DFT results

Within DFT (PBEsol), intermetallic Fe₃Co₃PdNi₅ (space group Pmm2) (at 4 GPa) is found to have a largest Co–ligand distance in the first coordination shell of 2.557 Å and a (V − V0)/V0 of -1.681 %.